First-principles data

Rb2FeCl2F2 in C2/m by r2SCAN+U -> unit-cell volume (14 atoms) 321.9 Å³, volume per atom 22.99 Å³